Q: What does DFT (PBEsol) give for HgNa2S4Si (No. 121)?
A: The hole effective mass mh* harmonically averaged over directions is 1.268 m_0, the elastic stiffness coefficient c11 is 49.76 GPa, the elastic stiffness coefficient c12 is 39.68 GPa, the elastic stiffness coefficient c13 is 29.24 GPa and the elastic stiffness coefficient c33 is 65.15 GPa.